DFT results

## RuNiSbO6 in P-31c, for T = 300 K
r2SCAN+U results
cutoff frequency for 50% of the phonon heat transport in 100 nm grains: 98 cm^-1
cutoff frequency for 90% of the phonon heat transport in 100 nm grains: 254 cm^-1